DFT results

## Br2CdClTl in P4/mmm
DFT-HSE06 results
calculated minimum vertical gap between the valence and conduction bands: 3.21 eV
bandgap calculated with spin–orbit coupling (SOC): 2.32 eV
calculated minimum direct band gap with spin-orbit coupling: 3.04 eV

## AlGa6Zn5 in C2/m
DFT-r2SCAN results
imaginary part of the interband dielectric function at 0.5 eV: 59
imaginary part of the interband dielectric function at 0.75 eV: 38
imaginary part of the interband dielectric function at 1 eV: 29
imaginary part of the interband dielectric function at 1.25 eV: 34
imaginary part of the interband dielectric function at 1.5 eV: 36
imaginary part of the interband dielectric function at 2 eV: 28

## CuInMgTe3 in Cm, Zn incorporated on the Cu sublattice (Zn_Cu), in the growth limit that most favours this defect
r2SCAN+rVV10 with HSE06 band edges results
formation energy with the Fermi level at midgap: 0.26 eV

## Fr2AmCl8 in C2/m
r2SCAN+rVV10 results
effective mass of electrons at an angle of 17° to the normal of the (100) plane: 10 m_e

## pyrite-type Se2Zn
r2SCAN with spin–orbit coupling results
remark: The undoped crystal's own electrons and holes change the coefficient by 10 μV/K or more up to 10¹⁸ per cm³ at 900 K, and the second set's often at heavier doping and lower temperature too. Those values hang on the gap, and on giving electrons and holes the same relaxation time. r2SCAN usually makes a gap too narrow. HSE06 gives these bands a gap of 1.64 eV
intrinsic Seebeck coefficient at 600 K: 110 uV/K
intrinsic Seebeck coefficient at 900 K: 144 uV/K

## Pt3SnY4 in Pmm2
DFT-r2SCAN results
average QTAIM atomic volume of Y: 15.8 Å^3
average QTAIM atomic volume of Pt: 30.8 Å^3
average QTAIM atomic volume of Sn: 32.0 Å^3

## K2O6Si2Zn in C2221
DFT-r2SCAN results
elastic stiffness constant C44: 31.4 GPa
elastic stiffness constant C55: 42.4 GPa
elastic stiffness constant C66: 27.8 GPa

## Li2Mg3O6Pu in C2/m
DFT-r2SCAN results
abs(m_spin) on Pu (SOC): 3.36 Bohr magnetons
total spin moment M_spin with spin–orbit coupling (SOC): 3.85 μB per formula unit

## CaCoO8P2 in C2/m
r2SCAN+U results
EFG V_zz (Ca): -3.55 ×10²¹ V/m²
asymmetry parameter η of the Ca EFG tensor: 0.84
Ca NQCC (absolute value): 3.50 MHz
maximum calcium nuclear quadrupole resonance (NQR) frequency: 0.694 MHz
EFG V_zz (Co): 14.1 ×10²¹ V/m²
asymmetry parameter η of the Co EFG tensor: 0.28

## C2CsN5 in C2/c
DFT-r2SCAN results
average on-site force constant of Cs: 29 N/m
average on-site force constant of C: 841 N/m
average on-site force constant of N: 580 N/m

## Pt6SiY2 in R-3m
DFT-r2SCAN results
elastic stiffness constant C11: 292 GPa
elastic stiffness constant C12: 122 GPa
elastic stiffness constant C13: 142 GPa
elastic stiffness constant C33: 254 GPa
elastic stiffness constant C44: 49.7 GPa
elastic stiffness constant C14: 2.9 GPa

## CdO6Sr2Te in P21/c
DFT-r2SCAN results
EFG V_zz (Te): 0.64 ×10²¹ V/m²
asymmetry parameter η of the Te EFG tensor: 0.52